compound  functional  specific interfacial energy [J m-2]
yttrium/germanium(001) Schottky junction  r2SCAN  -3.29